First-principles data

DFT-PBEsol gives Cu4In3 [#139] a volume of the unit cell (14 atoms) of 225.8 Å³. DFT-PBEsol gives ordered Cd0.2Hg0.8S0.2Se0.2Te0.6 [#8] a volume of the unit cell of 623.0 Å³ and a number of atoms in the cell of 20.